According to DFT-PBEsol, SnMnCa [P4/nmm, tetragonal] (cell parameters taken from CaRhSn) (remark: without LO-TO splitting) has a highest optical phonon frequency at Γ of 219 1/cm. At the DFT-PBEsol level, TaSrP<sub>2</sub>O<sub>8</sub> [C2/m, monoclinic] (under biaxial strain of -2% in the (001) plane) shows a lattice parameter a of 8.076 angstrom, a unit-cell parameter b of 5.216 angstrom, a c of 7.572 angstrom, a ρ<sub>calc</sub> of 4.784 g/cc, a mean nearest-neighbor separation of 1.658 angstrom and a minimum distance from P to its nearest neighbors of 1.510 angstrom. According to r2SCAN+rVV10 with HSE06 band edges, H vacancy in AgC3N2H6S [P-1] (site 2i at 0.4 0.34 0.5) (remark: further charges may be stable) has a ZPL position for electron capture by a center of charge +1 of 2.49 eV, a relaxation energy for electron capture in charge state +1 of 1.19 eV, an avg. phonon energy (e⁻ capture at q = +1) of 107 meV, a classical barrier for nonradiative electron capture in the +1 charge state of 0.35 eV, a vertical emission energy for radiative electron capture by the +1 state of 1.30 eV and a spectral width of the emission at room temperature (e⁻ capture, initial q = +1) of 0.86 eV. According to r2SCAN+U, scaled to measurement, Hg<sub>2</sub>Mg<sub>10</sub>B<sub>18</sub>O<sub>39</sub> [P3m1, trigonal] has a r²SCAN+U emission energy E<sub>em</sub> of Mn²⁺ of 2.34 eV. According to DFT-PBEsol, Ca4OS3 [Pmn21] has an ε(0) of 8.2. According to r2SCAN+SOC, LaMn3Sc4O12 [Im-3] has a μ<sub>orb</sub> of Mn (spins ∥ a) of -0.010 μ_B. At the DFT-HSE06 level, tavorite-type LiVPO<sub>4</sub>F shows a calculated lowest direct bandgap of 3.21 eV. According to DFT-r2SCAN, Pt<sub>3</sub>Ba<sub>8</sub>Si<sub>43</sub> [R32, rhombohedral] has an average Bader volume per Ba atom of 25.6 Å^3, an average Bader volume per Pt atom of 27.3 Å^3 and an average Bader volume per Si atom of 19.4 Å^3. At the r2SCAN+rVV10 level, Cd<sub>4</sub>HgSe<sub>5</sub> [R3m, rhombohedral] shows an incompressibility of 54 GPa. According to DFT-r2SCAN, FeRb<sub>3</sub>O<sub>3</sub> [C2/m, monoclinic] has a magnetic moment of 0.00 μB per atom. At the DFT-r2SCAN level, a Hf<sub>3</sub>GaN<sub>2</sub>(20-21) slab [P6<sub>3</sub>/mmc, hexagonal] shows a surface energy per unit area of 1.85 J/m². According to DFT-r2SCAN, Sr3Ag2Sc2O5S2 [I4/mmm] has an elastic constant C<sub>11</sub> of 177 GPa, an elastic constant C<sub>12</sub> of 90.6 GPa, an elastic constant C<sub>13</sub> of 57.4 GPa, an elastic constant C<sub>33</sub> of 112 GPa, an elastic constant C<sub>44</sub> of 45.3 GPa and an elastic constant C<sub>66</sub> of 71.8 GPa. At the DFT-r2SCAN level, stannite-type SnFeAg<sub>2</sub>S<sub>4</sub> (temperature: 300 K) shows an a-axis lattice thermal conductivity of a single 100 nm grain of 1.2 W/mK, a κ<sub>L</sub> along b in a single 100 nm grain of 1.2 W/mK and a c-axis lattice thermal conductivity of a single 100 nm grain of 0.64 W/mK. According to r2SCAN+rVV10, BaO<sub>10</sub> [P4/mcc, tetragonal] has an average Bader volume per Ba atom of 25.8 Å^3 and an average Bader volume per O atom of 13.4 Å^3. At the r2SCAN+U shifted to the HSE06 gap level, FeLiF<sub>3</sub> [P2<sub>1</sub>/m, monoclinic] shows a long-wavelength refractive index of 1.48, a high-frequency dielectric constant of 2.19, an index of refraction n for 589 nm light of 1.49, an optical birefringence (λ → ∞) of 0.025, a birefringence at 589 nm of 0.026 and an Abbe number V<sub>d</sub> of 69. At the DFT-r2SCAN level, Ga<sub>2</sub>Co<sub>5</sub>Sm<sub>2</sub> [R-3m, rhombohedral] shows a shear modulus μ of 50.6 GPa, a modulus of elasticity in tension of 132 GPa, a transverse contraction ratio of 0.31, a ρ<sub>calc</sub> of 8.82 g/cc, an inverse volume compressibility of 116 GPa and a universal anisotropy factor A<sub>U</sub> of 0.32.